Calculated properties

Calculations on NaPt2PbSb [P4/nmm] with r2SCAN yield a net moment of 0.00 μB/formula unit. With HSE06, we obtain for N1 Nd3 Si1 [Pm3̄m] (remark: doubtful: the cell isn't fully relaxed; another spin order may be lower) a net moment of 10.33 μB/formula unit. Calculations on MgAlAsSe [Pmn21] with r²SCAN+rVV10 yield a net moment of 0.00 μB/formula unit. Calculations on C2 Ta1 V1 [R3̄m] with r2SCAN yield a net moment of 0.00 μB/formula unit. With r2SCAN, we obtain for Ge1 Ti7 [C2/m] (remark: the magnetic order is undecided) a net moment of 0.00 μB/formula unit. With r2SCAN, we obtain for La1 Ru1 Si2 [P2₁/m] a net moment of 0.00 μB/formula unit. Calculations on Ni1 Re1 Sn1 [P4̄3m] with r2SCAN (remark: another spin order may be lower) yield a net moment of 0.94 μB/formula unit. With r²SCAN+rVV10, we obtain for Ag1 Mn1 Na1 Te2 [P3m1] a net moment of 0.00 μB/formula unit.